compound; method; result
V5Si3(110) on Rh(111); r2SCAN+rVV10; "ideal work of separation (W_sep) 5.77 J/m^2; minimum interfacial distance 2.39 Å; work function difference (film minus the substrate) -1.09 eV"
V(110) on top of TiN(001); r2SCAN+rVV10; "separation work 3.58 J/m^2; work of adhesion Wad (at most 2γ_metal) 3.58 J/m^2; Young contact angle θY 77 °; metal–substrate distance 1.89 Å"
BaHCl(101) on CuNbO3(021); r2SCAN+rVV10; "ideal work of separation (W_sep) 0.933 J/m^2; minimum interfacial distance 1.60 Å; interfacial dipole -0.726 eV"
NbSe2(0001) on Cu(110), coincidence cell 4; r2SCAN+rVV10; "ideal work of separation (W_sep) 1.64 J/m^2; minimum interfacial distance 2.36 Å; work function difference (film minus the substrate) 1.24 eV"